HSE06+BSE gives monoclinic C7H5F2NO (P21) (at 2 GPa) a binding energy of the lowest direct exciton of 2.003 eV, an energy of the lowest bright exciton of 3.859 eV and a refractive index at 589 nm with excitons of 1.915.

HSE06+BSE predicts that tetragonal BeSiN2 (I-42d) has a binding energy of the lowest direct exciton of 0.389 eV and a refractive index at 589 nm with excitons of 2.091.

Experimentally, Lu2Si2O7 (C2/m) has a refractive index of 1.74 (Ce-doped). HSE06+BSE gives Lu2Si2O7 (C2/m) (remark: doubtful) a binding energy of the lowest direct exciton of 1.013 eV, an energy of the lowest bright exciton of 5.494 eV and a refractive index at 589 nm with excitons of 1.844.

G0W0+BSE gives trigonal CaBiSbO6 (P312) a binding energy of the lowest direct exciton of 0.933 eV, an energy of the lowest bright exciton of 3.443 eV and a refractive index at 589 nm with excitons of 2.007.

HSE06+BSE gives rhombohedral Rb3SbF6 (R3) (-1% biaxial strain in the (0001) plane) a binding energy of the lowest direct exciton of 1.868 eV, an energy of the lowest bright exciton of 3.794 eV and a refractive index at 589 nm with excitons of 1.653.

HSE06+BSE predicts that monoclinic CaPb2WO6 (C2/m) has a binding energy of the lowest direct exciton of 0.447 eV, an energy of the lowest bright exciton of 3.113 eV and a refractive index at 589 nm with excitons of 2.607.

G0W0+BSE predicts that tetragonal ZrSi5N8 (I-4) has a binding energy of the lowest direct exciton of 0.431 eV and a refractive index at 589 nm with excitons of 2.367.

In experiments on unstrained TiO2 (anatase, I41/amd), the refractive index is 2.6 (at 589 nm, single value). In experiments on unstrained TiO2 (rutile, P42/mnm), the exciton binding energy is 4 meV. G0W0+BSE gives ramsdellite TiO2 (Pnma) (+1% biaxial strain in the (100) plane) a binding energy of the lowest direct exciton of 0.547 eV, an energy of the lowest bright exciton of 3.628 eV and a refractive index at 589 nm with excitons of 2.495.

HSE06+BSE gives monoclinic Ca3MgTe4O16 (C2) a binding energy of the lowest direct exciton of 0.813 eV and a refractive index at 589 nm with excitons of 1.979.

HSE06+BSE predicts that a two-dimensional crystal of trigonal SnBr2 (P-3m1) (1 layer) has a binding energy of the lowest direct exciton of 1.003 eV and an energy of the lowest bright exciton of 2.757 eV.

HSE06+BSE gives cubic BaZrF6 (Fm-3m) (-2.25% biaxial strain in the (110) plane) a binding energy of the lowest direct exciton of 3.782 eV, an energy of the lowest bright exciton of 6.552 eV, an onset of strong absorption (10 per μm) of 6.686 eV, a reflectance at 589 nm of 3.429 % and a refractive index at 589 nm of 1.454.

HSE06+BSE gives rhombohedral ordered In0.5Ga0.5F3 (R-3) a binding energy of the lowest direct exciton of 1.302 eV and a refractive index at 589 nm with excitons of 1.562.

HSE06+BSE gives monoclinic ordered AlTeCl0.5Br0.5 (Cm) a binding energy of the lowest direct exciton of 0.921 eV.

HSE06+BSE gives trigonal LaZrBiO6 (P312) (on the lattice of LaZrSbO6) (remark: doubtful) a binding energy of the lowest direct exciton of 0.637 eV and a refractive index at 589 nm with excitons of 2.190.

HSE06+BSE gives AlB2N3 (I-4m2) (at 3 GPa) a binding energy of the lowest direct exciton of 0.387 eV, an energy of the lowest bright exciton of 4.577 eV and a refractive index at 589 nm with excitons of 2.217.

HSE06+BSE predicts that triclinic C4H5N3O2 (P1) (-2% uniaxial strain along [010]) has a binding energy of the lowest direct exciton of 2.629 eV and an energy of the lowest bright exciton of 2.271 eV.